## RhCo3 (Cmmm, orthorhombic)
MACE-MPA-0 (machine-learned potential) results
cell volume V (16 atoms): 192.1 Å³

## Ga3AlSb2As2 (Fmm2)
PET-OMat-S (machine-learned potential) results
cell volume V (32 atoms): 859.2 Å³

## Ge2SnSe2Te (Imm2)
PET-OMat-S (machine-learned potential) results
cell volume V (Z = 2): 321.8 Å³

## HfPt2B2 (I4/mmm)
HSE06 results
cell volume V (Z = 2): 124.6 Å³
volume per atom: 12.46 Å³

## Ga2AlAsP4 (Amm2, orthorhombic)
MS1 results
cell volume V (16 atoms): 341.0 Å³

## Pt3TeSOSe3 (Cm, monoclinic)
r2SCAN+rVV10 results
cell volume V (18 atoms): 363.3 Å³

## Sr4MnTi3O12 (Im-3m, cubic)
r2SCAN+U results
cell volume V (Z = 2): 467.6 Å³

## Ti3NbLi4 (Im-3m)
PBEsol results
cell volume V: 242.0 Å³
number of atoms in the cell: 16

## Sr3Bi2Te6 (R-3m, rhombohedral)
rev-vdW-DF2 results
cell volume V (hexagonal axes): 1188 Å³
number of atoms in the cell: 33
volume per atom: 36.01 Å³

## CrMo (Pm-3m)
MACE-MPA-0 (machine-learned potential) results
cell volume V: 27.41 Å³
number of atoms in the cell: 2

## LaCuMgSe3 (Cmcm, orthorhombic)
r2SCAN+rVV10 results
cell volume V (24 atoms): 519.6 Å³
volume per atom: 21.65 Å³

## CdRu2Al3 (P4/mmm, tetragonal)
r2SCAN+rVV10 results
cell volume V (6 atoms): 88.64 Å³
volume per atom: 14.77 Å³

## Zn3SiS2F6 (P-3m1, trigonal)
r2SCAN+D3(BJ) results
cell volume V (12 atoms): 186.8 Å³

## strontium titanate (P4mm, tetragonal)
PBEsol results
remark: doubtful
cell volume V (5 atoms): 59.20 Å³
volume per atom: 11.84 Å³

## CsCl-type IrAl
PBEsol results
cell volume V (Z = 1): 26.74 Å³

## Tl2Nb4O11 (C2, monoclinic)
r2SCAN+rVV10 results
cell volume V: 1034 Å³
number of atoms in the cell: 68
volume per atom: 15.21 Å³

## BeHg3Se2Te2 (Pmm2, orthorhombic)
PBEsol results
cell volume V (Z = 1): 225.4 Å³
volume per atom: 28.18 Å³

## TaW4 (I4/m, tetragonal)
r²SCAN results
cell volume V: 162.4 Å³
number of atoms in the cell: 10

## Nb2MoCu (P4/mmm, tetragonal)
PET-OMat-S (machine-learned potential) results
cell volume V (4 atoms): 64.63 Å³
volume per atom: 16.16 Å³

## BaCaHf2O6 (I-42m, tetragonal)
r²SCAN results
cell volume V: 272.5 Å³
number of formula units Z: 2

## La2Sb (I4/mmm)
PBEsol results
cell volume V: 377.5 Å³
number of formula units Z: 4
volume per atom: 31.46 Å³

## CoMn (P-3m1, trigonal)
PBEsol results
cell volume V (4 atoms): 40.75 Å³

## In2ZnN (Cmcm, orthorhombic)
PBEsol results
cell volume V: 266.5 Å³
number of formula units Z: 4

## Sn2ZnH6 (I4/mmm, tetragonal)
PBEsol results
cell volume V (18 atoms): 190.5 Å³